- tetragonal In3SbTe2 (No. 139): r2SCAN+rVV10 shear modulus 26 GPa, elastic modulus (E) 68 GPa
- orthorhombic EuLiSb (No. 62): r2SCAN+U average on-site plus induced spin moment μs per Eu 6.98 Bohr magnetons
- hexagonal Co30Lu6P19 (No. 174): r2SCAN V/N 11.7 Å3/atom
- monoclinic ScAgF4 (No. 14): r2SCAN B0 45 GPa